DFT results

With r2SCAN, we obtain for monoclinic ScRh3Sb2 (space group C2/m, #12) a mean net atomic charge of Sc from Bader analysis of 1.62 e, a mean net atomic charge of Rh from Bader analysis of -0.65 e and a mean net atomic charge of Sb from Bader analysis of 0.17 e.
With r2SCAN, we obtain for Zn2PdO4 (space group Imma) a mean net atomic charge of Zn from Bader analysis of 1.36 e, a mean net atomic charge of Pd from Bader analysis of 1.49 e and a mean net atomic charge of O from Bader analysis of -1.05 e.